Simulation summary

According to BEEF-vdW, orthorhombic osmium tetrachloride (#65) has a unit-cell volume of 265.8 Å³ and a number of formula units Z of 2.
At the HSE06 level, orthorhombic Cs4CuAgNb2S8 (#22) shows a unit-cell volume (64 atoms) of 2105 Å³.